| Crystal | Symmetry | Case | Method | Remark | Result | observed |
|---|---|---|---|---|---|---|
| Ga2La2Pd3 | Cmcm | - | DFT-r2SCAN | - | ε_1 at 633 nm -2.1; imaginary dielectric function ε_2(633 nm) 15 | - |
| HgNpO8P2 | C2/m | - | DFT-r2SCAN | - | effective mass of electrons 19.00 m_e | - |
| MgRuTe | F-43m | - | DFT-PBEsol | without LO-TO splitting | highest phonon wavenumber at q = 0 (without LO–TO splitting) 247 cm^-1 | - |
| La3Pd8Sb4 | Fm-3m | - | DFT-r2SCAN | - | volumetric mass density 9.43 g/cc; E_compound − E_competing phases 54 meV/atom; energy of cohesion 4.53 eV per atom; DOS at the Fermi level 0.66 per eV per atom | - |
| CdZnTe2 | I-42d | - | DFT-HSE06 | - | calculated direct band gap 1.88 eV | - |
| monoclinic BaBiO3 | C2/m | holes in the valence band | HSE06 with spin–orbit coupling | - | Seebeck coefficient α for a doping density of 1e+18/cm³ at 300 K 624 μV/K; Seebeck coefficient α for a doping density of 1e+19/cm³ at 300 K 425 μV/K; Seebeck coefficient α for a doping density of 1e+20/cm³ at 300 K 228 μV/K; Seebeck coefficient α for a doping density of 1e+21/cm³ at 300 K 62 μV/K | - |
| I6In2PuTl | R3 | - | r²SCAN+U | - | main component V_zz of the EFG tensor at Tl 2.70 ×10²¹ V/m²; asymmetry parameter of the electric field gradient at Tl 0.25 | - |
| Cr3IrN | Pm-3m | 193Ir Mössbauer spectrum | DFT-r2SCAN | - | Ir Mössbauer isomer shift with respect to iridium metal 0.90 mm/s | - |
| rhombohedral perovskite KNbO3 | - | - | DFT-PBEsol | - | wavenumber of the lowest-lying optical phonon at the Brillouin zone centre (negative if imaginary) 179.4 cm^-1; directionally averaged lattice thermal conductivity κ_L at 300 K 8.878 W m⁻¹ K⁻¹; lattice thermal conductivity perpendicular to the c axis at 300 K 9.223 W m⁻¹ K⁻¹; lattice thermal conductivity in the c direction at 300 K 8.186 W m⁻¹ K⁻¹; directionally averaged lattice thermal conductivity at 300 K without isotope scattering 8.934 W m⁻¹ K⁻¹ | KNbO3 (orthorhombic, Amm2): thermal conductivity = 4 W/(m K) |
| In2V2O7 | Fd-3m | - | r²SCAN+U | - | maximum atomic magnetic moment μ_max 0.82 Bohr magnetons; magnetic polarization J 0.20 T; FM stabilisation energy against the most favourable competing order 3 meV per magnetic atom | - |
| GaSnF5 | Immm | - | DFT-r2SCAN | - | volume 16 A^3/atom | - |
| NiSiV | Pnma | - | DFT-r2SCAN | - | V root mean square displacement (1D RMSD) at 298 K 0.065 angstrom; Ni root mean square displacement (1D RMSD) at 298 K 0.061 angstrom; Si root mean square displacement (1D RMSD) at 298 K 0.063 angstrom | - |